Simulation summary

Fe2Sr3O5 (space group Immm, #71) by PBE+U -> volume of the conventional unit cell (20 atoms) 300.4 Å³, volume per atom 15.02 Å³
Pa3Os2RhP3 (space group P3m1) by DFT (r2SCAN) -> conventional cell volume (Z = 1) 163.9 Å³, volume per atom 18.21 Å³
BaZr5P6 (space group P-3m1) by DFT (r2SCAN) -> unit cell volume 247.6 Å³, number of atoms in the cell 12
ZrO2 (space group P42/nmc, #137) by PET-MAD-S 1.6 (machine-learned potential) -> unit cell volume 67.83 Å³, number of atoms in the cell 6
Pr2O2Te (space group I4/mmm) by r2SCAN+rVV10 -> unit cell volume (Z = 2) 216.1 Å³, volume per atom 21.61 Å³
AlZnLa (space group Imma, #74) by PET-OMAD-S (machine-learned potential) -> cell volume V (12 atoms) 247.6 Å³
ScAuGeO5 (space group P212121, #19) by DFT (r2SCAN) -> volume of the conventional unit cell 366.7 Å³, number of atoms in the cell 32
Co2Fe (space group P-6m2, #187) by EAM (force field) -> conventional cell volume 67.26 Å³, number of atoms in the cell 6, volume per atom 11.21 Å³